DFT results

With r²SCAN, we obtain for LiAlCr4S8 (#216) a mean field temperature of 176 K, a Curie Weiss temperature of 142 K, a magnon bandwidth of 43 meV and a fastest magnon speed of 2.2 km/s.
Calculations on C9H14GdN3O10 (#2) with r²SCAN+rVV10 yield a mean field temperature of 1.5 K, a Curie Weiss temperature of 1.5 K and a magnon bandwidth of 0.22 meV.
Calculations on SrYCu2O5 (#123) with r²SCAN yield a mean field temperature of 452 K, a Curie Weiss temperature of -189 K, a magnon bandwidth of 436 meV and a fastest magnon speed of 57 km/s.
Calculations on Ag3WBr2Cl6 (C2/m) with r²SCAN yield a mean field temperature of 194 K, a Curie Weiss temperature of 194 K and a magnon bandwidth of 156 meV.
With r²SCAN, we obtain for Ta4FeNi (P4/mcc) a mean field temperature of 568 K, a Curie Weiss temperature of 568 K and a magnon bandwidth of 314 meV.
Calculations on YCrWO6 (#163) with r²SCAN+U yield a mean field temperature of 9.7 K and a Curie Weiss temperature of 9.7 K.
Calculations on Sr2MgFeO6 (#225) with r²SCAN yield a mean field temperature of 171 K, a Curie Weiss temperature of 171 K and a magnon bandwidth of 26 meV.
With r²SCAN, we obtain for Hf3Fe2Zn3 (#189) a mean field temperature of 1040 K, a Curie Weiss temperature of 1040 K and a magnon bandwidth of 601 meV.
Calculations on Ca2MnSb2 (#36) with r²SCAN yield a mean field temperature of 220 K and a Curie Weiss temperature of -277 K.
Calculations on Sr2MnN3 (#2) with r²SCAN yield a mean field temperature of 568 K, a Curie Weiss temperature of -528 K, a magnon bandwidth of 113 meV, a fastest magnon speed of 53 km/s and a slowest magnon speed of 16 km/s.